Calculated properties

| Crystal | Space group | System | Functional | Remark | Result |
|---|---|---|---|---|---|
| P-6m2 MoP(10-10) on Pm-3m Ca3PN(110) | - | - | r2SCAN+rVV10 | this method failed a lab check: work of separation | work of separation 1.24 J/m² |
| tetragonal Fe2YB2 | I4/mmm | - | r²SCAN | - | mean interband ε2 from 800 to 2500 nm 28 |
| Ti3TaAl4 | C2/m | - | BEEF-vdW | - | volume 16.3 Å³/atom |
| Co2P-type FeMnP | - | - | r²SCAN | - | magnetisation 1.34 T; spin polarisation at Fermi level 15 % |
| NiMo3F20 | P-1 | (001) surface | r2SCAN+U+rVV10 | about 0.7 eV less on a face of like energy | surface semilocal ionisation energy 9.76 eV; surface semilocal electron affinity 7.85 eV |
| triclinic CoNa3O3 | P-1 | - | r2SCAN+U | - | rms displacement along one axis at 298 K (Na) 0.116 Å; rms displacement along one axis at 298 K (Co) 0.085 Å; rms displacement along one axis at 298 K (O) 0.104 Å |
| rhombohedral TlIO3 | R3m | hole transport | HSE06 + SOC | - | Seebeck coefficient at 900 K (doping 1e+18 per cm³) 724 μV/K; Seebeck coefficient at 900 K (doping 1e+19 per cm³) 526 μV/K; Seebeck coefficient at 900 K (doping 1e+20 per cm³) 334 μV/K; Seebeck coefficient at 900 K (doping 1e+21 per cm³) 181 μV/K |
| cubic Au7Fe | Fm-3m | - | MACE-MPA-0 (machine-learned potential) | not the ground state | formation energy 0.12 eV/atom |
| Pb(111) on a V-terminated VB2(0001) substrate | - | - | r2SCAN+rVV10 | - | work of separation 2.86 J/m²; work of adhesion (at most twice the metal's surface energy) 0.93 J/m²; contact angle 0 degrees; spacing 2.33 Å |
| orthorhombic GaMgON | Pca21 | - | r²SCAN | - | quadrupole coupling size (Ga) 33.6 MHz; highest NQR line (Ga) 16.8 MHz; field gradient Vzz (O) 3.98 ×10²¹ V/m²; field gradient's asymmetry (O) 0.10; quadrupole coupling size (O) 2.47 MHz; highest NQR line (O) 0.738 MHz |
| tetragonal AgAu4Ta | P4/mmm | - | PET-MAD-S 1.6 (machine-learned potential) | - | formation energy -0.08 eV/atom |
| trigonal HfNpAcO6 | P-31c | - | r2SCAN+U | - | electrons per atom (filled shells, Ac 6d) 0.9; band centre from the valence band top (filled shells, Ac 6d) -3.64 eV; electrons per atom (filled shells, Ac 5f) 0.4; band centre from the valence band top (filled shells, Ac 5f) -2.94 eV; electrons per atom (filled shells, Np 6d) 1.5; band centre from the valence band top (filled shells, Np 6d) -4.14 eV |
| alluaudite-type NaMn3H2P3O12 | - | - | r2SCAN+U | - | nearest neighbours (H–O) 1.04 Å; nearest neighbours (P–O) 1.52 Å; nearest neighbours (Mn–O) 2.12 Å; nearest neighbours (Na–O) 2.33 Å |
| tetragonal Pt8Pd | I4/mmm | - | r²SCAN | - | log moment slope with log volume 11.5; hydrostatic bulk modulus 251 GPa |
| tetragonal AgCuSrSb2 | I-4m2 | - | r2SCAN+rVV10 | - | quadrupole coupling size (Cu) 2.90 MHz; highest NQR line (Cu) 1.45 MHz; field gradient Vzz (Ag) -1.12 ×10²¹ V/m²; field gradient's asymmetry (Ag) 0.00; field gradient Vzz (Sb) 26.7 ×10²¹ V/m²; field gradient's asymmetry (Sb) 0.04 |
| orthorhombic SrLiRb2Cl5 | Cmc21 | - | r2SCAN+rVV10 | - | field gradient Vzz (Li) 0.123 ×10²¹ V/m²; field gradient's asymmetry (Li) 0.33; quadrupole coupling size (Li) 0.119 MHz; highest NQR line (Li) 0.061 MHz; field gradient Vzz (Sr) 3.75 ×10²¹ V/m²; field gradient's asymmetry (Sr) 0.68 |
| tetragonal CoLiAs | P4/nmm | (001) face, NSP calculation | r2SCAN+rVV10 | - | work function 2.99 eV |
| FeRh(111)/Sb2Te2Se(0001) | - | - | r2SCAN+rVV10 | this method failed a lab check: work of separation | work of separation 1.72 J/m² |
| triclinic MgGaC2N4F | P-1 | - | r2SCANh | - | theoretical least direct gap 4.22 eV; theoretical band gap with spin-orbit coupling 4.01 eV; density 3.07 g/cm³; energy above competing phases 169 meV/atom |
| tetragonal TiScGe | P4/nmm | - | r²SCAN | - | mean Bader charge (Sc) 1.51 e; mean Bader charge (Ti) 0.66 e; mean Bader charge (Ge) -2.17 e |
| tetragonal AlMnNa2S4 | I-4 | - | r2SCAN shifted to the HSE06 gap | - | theoretical onset above band gap 0.11 eV; onset of direct absorption at 10 per μm 1.94 eV; direct absorption at 589 nm 15 per μm; efficiency of an ideal solar cell 0.5 μm thick by direct absorption 23.9 % |
| CrMnInC | P-3m1 | - | r2SCAN + SOC | - | magnetic anisotropy constant 0.48 MJ/m³; magnetic anisotropy energy 0.081 meV per magnetic atom |
| tetragonal Ti2Eu2SrO7 | I4/mmm | - | r²SCAN | - | distance to the next valence band of its spin 0.00 eV |
| IrNiCu2 | P4mm | (110) surface, 3.7 Å film | HSE12s | doubtful: it includes the strain energy of another functional's geometry | surface energy 1.15 J/m2 |